Simulation summary

1. Nb1 Pd6 W1 (Pmm2, #25): DFT-r2SCAN unscreened plasma energy of free electrons 3.72 eV, least unscreened plasma energy over polarisations 2.76 eV, lowest plasmon 9.39 eV, sunlight absorbed by an opaque piece 40 %, daylight through a 10 nm film 13 %, width of hyperbolic range 0.00 eV
2. Ba1 Pt6 Sb4 (I$\bar{4}$2m, #121): DFT-r2SCAN unscreened plasma energy of free electrons 3.37 eV, least unscreened plasma energy over polarisations 3.16 eV, lowest plasmon 12.94 eV, sunlight absorbed by an opaque piece 43 %, daylight through a 10 nm film 27 %, width of hyperbolic range 0.00 eV
3. Hf2 N1 Zr1 (Cmmm, #65): DFT-r2SCAN unscreened plasma energy of free electrons 3.74 eV, least unscreened plasma energy over polarisations 3.01 eV, lowest plasmon 16.63 eV, sunlight absorbed by an opaque piece 46 %, daylight through a 10 nm film 24 %, width of hyperbolic range 0.00 eV
4. Ca1 Cu1 P2 Pd1 (I$\bar{4}$m2, #119): DFT-r2SCAN unscreened plasma energy of free electrons 4.54 eV, least unscreened plasma energy over polarisations 4.45 eV, lowest plasmon 16.47 eV, sunlight absorbed by an opaque piece 54 %, daylight through a 10 nm film 36 %, width of hyperbolic range 0.10 eV
5. Ba1 Bi1 Sc1 (I4/mmm, #139): r2SCAN+rVV10 unscreened plasma energy of free electrons 1.66 eV, least unscreened plasma energy over polarisations 0.70 eV, lowest plasmon 10.66 eV, sunlight absorbed by an opaque piece 64 %, daylight through a 10 nm film 37 %, width of hyperbolic range 0.00 eV
6. Mn3 Mo4 (P6/mmm, #191): DFT-r2SCAN unscreened plasma energy of free electrons 2.15 eV, least unscreened plasma energy over polarisations 1.70 eV, lowest plasmon 11.19 eV, plasmonic quality −ε1/ε2 at 633 nm 0.07, sunlight absorbed by an opaque piece 35 %, daylight through a 10 nm film 14 %
7. Ag1 Ga2 Hf1 (P4/mmm, #123): DFT-r2SCAN unscreened plasma energy of free electrons 5.42 eV, least unscreened plasma energy over polarisations 5.00 eV, lowest plasmon 14.16 eV, sunlight absorbed by an opaque piece 42 %, daylight through a 10 nm film 18 %, width of hyperbolic range 0.00 eV
8. Fe2 O9 Rh1 Sr3 (P4/mmm, #123): r2SCAN+U unscreened plasma energy of free electrons 3.19 eV, least unscreened plasma energy over polarisations 1.66 eV, sunlight absorbed by an opaque piece 63 %, daylight through a 10 nm film 58 %, width of hyperbolic range 0.11 eV, mean interband ε2 from 800 to 2500 nm 7.2